Calculated properties

crystal  symmetry  theory  bulk modulus [GPa]
K2Hg(CN)4  Fd-3m  HSE06  16
Bi4 Mn3 O12 Sc1  C2  r2SCAN+U  99
GaAl3N4  Pmn21  r2SCAN  207
CsCa2BiO5  Immm  MACE-MPA-0 (machine-learned potential)  82
Ba8Mn3Os4WO24  R-3m  r2SCAN+U  123
Co5 Ga2 Sm2  R-3m  r2SCAN  116
Ge4 La2 Mg1 Ni3  P-4m2  r2SCAN  102
Ac4 Bi2 O1  I4/mmm  r2SCAN  53
As1 Na2 Rb1  R-3m  BEEF-vdW  12
lammerite (Cu3(AsO4)2)  P21/c  r2SCAN+U  113
Au1 Ru1 Ta1  I4mm  r2SCAN  225
Cu1 Mg1 O2  I41/amd  r2SCAN  155